BaO11P2Ta2 (space group No. 166), electrons as charge carriers by HSE06 + spin-orbit coupling => Seebeck coefficient α for a doping density of 1e+18/cm³ at 300 K -510 μV/K, Seebeck coefficient α for a doping density of 1e+19/cm³ at 300 K -313 μV/K, Seebeck coefficient α for a doping density of 1e+20/cm³ at 300 K -129 μV/K, Seebeck coefficient α for a doping density of 1e+21/cm³ at 300 K -81 μV/K